Computed values

Compound; Symmetry; System; Method; Remark; ΔE vs. the undeformed cell [meV/atom]
Hf₃FeRh₂; P4/mmm; ε_biax = +2.4% in the (001) plane, all other strains zero; r2SCAN meta-GGA; doubtful; 21.34